Task: estimate the PET-MAD-S 1.6+D3(BJ) (machine-learned potential) result for a sheet of ordered In0.5Ga0.5Se [#160] (1 layer).
Answer: cleaving energy 0.3 J m⁻²

Q: What does DFT (LDA) give for InI [#63]?
A: The computed direct gap Eg,dir is 0.809 eV.

Task: estimate the r²SCAN+U result for K2U2O7 [#38] (no spin).
Answer: E_form -2.9 eV/atom
Experiment gives K2U2O7 (R-3m) a formation enthalpy of -3.0627 eV/atom (298.15 K, solution calorimetry).

Task: estimate the r²SCAN+rVV10 result for MnZrTe3 [#148].
Answer: largest site-resolved magnetic moment 4.32 μ_B, μ0M 0.00 T and energy change from FM to the most stable non-FM ordering -34 meV per magnetic atom

Q: What does r²SCAN+rVV10 give for B4PN3 [#8]?
A: The average electron effective mass is 0.43 mₑ.

Q: What does HSE06 with charge correction, band edges from PBE+U corrected to HSE06 give for the Ga18In18N36 layer (400 nm, 1×10^17 cm^-3 doping) with Li–O defect pairs?
A: The energy level above the valence-band maximum (VBM) is 0.7149 eV.

Q: What does r²SCAN, averaged at 300 K give for NbSeI [#216]?
A: The ⟨mh*⟩ is 13.25 mₑ.

Q: What does r²SCAN+rVV10 give for CoNbTe2 [Pmna]?
A: The computed Eg is 0.0 eV.